DFT results

Zn3InAlO6 [R3m]; GW (G0W0 from r2SCAN); QP weight at the VBM: 0.77; QP weight at the CBM: 0.84
tetragonal Ba<sub>2</sub>RhPtGa [P4/nmm]; DFT (r2SCAN); absorptive part of the interband relative permittivity at 0.5 eV: 21; absorptive part of the interband relative permittivity at 0.75 eV: 20; absorptive part of the interband relative permittivity at 1 eV: 22; absorptive part of the interband relative permittivity at 1.25 eV: 16; absorptive part of the interband relative permittivity at 1.5 eV: 13; absorptive part of the interband relative permittivity at 2 eV: 10
tetragonal ordered Hf<sub>0.5</sub>Zr<sub>0.5</sub>GeO<sub>4</sub> [I-4m2]; DFT (r2SCAN); shortest Ge–O distance: 1.74 Å; shortest Hf–O distance: 2.12 Å; shortest Zr–O distance: 2.13 Å
cubic SrPo [Fm-3m], hole-type charge carriers; HSE06 + SOC; Seebeck coefficient at 300 K and a carrier concentration of 1e+18 cm⁻³: 410 μV/K; Seebeck coefficient at 300 K and a carrier concentration of 1e+19 cm⁻³: 219 μV/K; Seebeck coefficient at 300 K and a carrier concentration of 1e+20 cm⁻³: 72 μV/K
monoclinic Ni<sub>3</sub>PtTe<sub>8</sub> [C2/m]; r2SCAN+rVV10; ρλ along the worst axis: 19.3 ×10⁻¹⁶ Ω m²
monoclinic AgSnAsSe<sub>3</sub> [P2<sub>1</sub>/m]; hybrid DFT (HSE06); calculated bandgap energy: 0.83 eV
rhombohedral ZnGa<sub>2</sub>SnO<sub>6</sub> [R3], +2% uniaxial strain along [11-20]; DSH; calculated bandgap energy: 4.66 eV
RbBrF6 [R-3m]; WC; lowest optical-branch frequency at the BZ center (negative for an imaginary mode): -72.00 1/cm
W<sub>5</sub>Si<sub>3</sub>(100) (I4/mcm)/PbSe(100) (Fm-3m) interface; r2SCAN+rVV10 (remark: this method failed a lab check: work of separation); interface separation energy: 1.49 J/m2
rhombohedral SrMg<sub>2</sub>Au<sub>4</sub>Zn [R-3m]; DFT (r2SCAN); absorptive part of the interband relative permittivity at 3 eV: 7.4; absorptive part of the interband relative permittivity at 5 eV: 2.9
RuIrNi2Al4 [R-3m], (11-20) surface, 10.4 Å film; HISS (remark: doubtful: it includes the strain energy of another functional's geometry); surface energy per unit area: 1.87 J/m2
orthorhombic BaPd<sub>2</sub>Si [Pmmn]; DFT (r2SCAN); barium electric field gradient (V<sub>zz</sub>): -16.7 ×10²¹ V/m²; Ba-site field-gradient asymmetry parameter: 0.09; Ba NQCC (absolute value): 95.2 MHz; highest NQR transition frequency for Ba: 47.7 MHz; palladium electric field gradient (V<sub>zz</sub>): 13.6 ×10²¹ V/m²; Pd-site field-gradient asymmetry parameter: 0.17
trigonal HfSi<sub>2</sub>N<sub>4</sub> [P-3m1]; r2SCAN+rVV10; magnetic moment: 0.00 μB/atom
orthorhombic Cr<sub>2</sub>Co<sub>5</sub>Ir [Amm2]; DFT (r2SCAN); Cr 3d projected DOS at the Fermi level (states/eV per Cr atom): 0.42; Co 3d projected DOS at the Fermi level (states/eV per Co atom): 0.57; Ir 5d projected DOS at the Fermi level (states/eV per Ir atom): 0.30
ScCo6Ge4 [P-6m2]; DFT (r2SCAN); atomic volume: 12.9 Å³ per atom
Y6Si2BiTe3 [C2/m]; r2SCAN+rVV10; Re(ε) at 633 nm: 6.5; imaginary permittivity ε″ at 633 nm: 11
orthorhombic PdAg<sub>5</sub>Zn<sub>6</sub> [Immm]; DFT (r2SCAN); electronic DOS at the Fermi energy: 0.25 per eV per atom
tetragonal Nb<sub>5</sub>Ru<sub>3</sub> [P4/mmm]; r2SCAN+SOC; density of electronic states g(E) within roughly 0.2 eV on either side of the Fermi level: 1.069 states/eV per atom
a-La<sub>2</sub>O<sub>3</sub>-Sc<sub>2</sub>O<sub>3</sub> (molar ratio 76:24); r2SCAN+rVV10 (remark: a learned potential made the glass); harmonic phonon specific heat at 100 K: 0.183 J g⁻¹ K⁻¹; harmonic phonon specific heat at 150 K: 0.262 J g⁻¹ K⁻¹; harmonic phonon specific heat at 200 K: 0.315 J g⁻¹ K⁻¹; harmonic phonon specific heat at 250 K: 0.350 J g⁻¹ K⁻¹; harmonic phonon specific heat at 300 K: 0.374 J g⁻¹ K⁻¹; harmonic phonon specific heat at 400 K: 0.401 J g⁻¹ K⁻¹
rhombohedral NH<sub>4</sub>SnBr<sub>3</sub> [R3]; r2SCAN+rVV10 shifted to the HSE06 gap; RI at 589 nm (polarization ⊥ c): 2.26; refractive index along the c axis at 589 nm: 2.38
rhombohedral TlInAl<sub>2</sub>Cl<sub>8</sub> [R-3]; r2SCAN+rVV10; Al 3p PDOS per atom integrated over occupied states: 1.5; Cl 3p PDOS per atom integrated over occupied states: 5.4; centroid of the occupied Cl 3p PDOS (E<sub>VBM</sub> = 0): -2.30 eV
monoclinic Li<sub>2</sub>MgSiS<sub>2</sub>Te<sub>2</sub> [C2]; DFT-PBEsol; calculated bandgap energy: 2.17 eV
Ba3P2S8 [P-3m1], (0001) surface, ending in Ba over 3 S, from the bulk band edges; r2SCAN+rVV10; surface EA: 2.03 eV
SrAl<sub>2.5</sub>Ga<sub>1.5</sub>O<sub>7</sub> [C2/c], random substitutional alloy; hybrid DFT (HSE06); bandgap calculated with spin–orbit coupling (SOC): 5.02 eV; calculated band gap bowing parameter: 0.35 eV
triclinic NiCrV<sub>4</sub>O<sub>12</sub> [P1]; r2SCAN+U shifted to the HSE06 gap; calculated blueshift of the absorption onset from the bandgap: 0.07 eV; α at 589 nm (direct transitions only): 2.0 per μm; limiting efficiency of a 0.5-micrometre-thick solar cell based on the direct absorption spectrum: 28.0 %
tetragonal SrLa<sub>2</sub>Te<sub>2</sub>F<sub>4</sub> [I4/mmm]; optPBE-vdW; atomic volume: 21.7 Å³ per atom
Sr4Pd3Cu [Pmm2]; DFT (r2SCAN); Sr 4d projected DOS at the Fermi level (states/eV per Sr atom): 0.34; Pd 4d projected DOS at the Fermi level (states/eV per Pd atom): 0.080; Cu 3d projected DOS at the Fermi level (states/eV per Cu atom): 0.037
tetragonal HfCuSi<sub>2</sub> [P4/nmm], +2.4% biaxial strain in the (001) plane, other dimensions held; DFT-PBEsol; lowest optical-branch frequency at the BZ center (negative for an imaginary mode): 100.7 1/cm
SrZn<sub>2</sub>As<sub>2</sub>(0001) (P-3m1)/MoTe<sub>2</sub>(0001) (P6<sub>3</sub>/mmc) interface; r2SCAN+rVV10; interface separation energy: 0.394 J/m2; minimum atom–atom distance between film and substrate: 3.27 Å; dipole-induced potential shift at the interface: 0.280 eV
orthorhombic MgFePt<sub>2</sub> [Pmmm]; DFT (LDA); atomic volume: 14.0 Å³ per atom
tetragonal TiWRu<sub>4</sub>Al<sub>2</sub> [P4/mmm]; DFT-PBEsol; bulk modulus K: 257 GPa
cubic NbCo<sub>4</sub>Cu [F-43m]; DFT (r2SCAN); electronic DOS at the Fermi energy: 1.06 per eV per atom